r²SCAN gives In2AgMgSr [Imm2, #44] a width of hyperbolic range of 0.00 eV and a mean interband ε2 from 800 to 2500 nm of 19.